Simulation summary

1. niobium vanadium fluoride NbVF6 (space group R-3): r²SCAN+U+rVV10 volume of the unit cell (hexagonal axes, Z = 3) 322.6 Å³
2. thallium(I) orthophosphate (space group P6_3): r2SCAN volume of the unit cell 320.3 Å³, number of formula units Z 2, volume per atom 20.02 Å³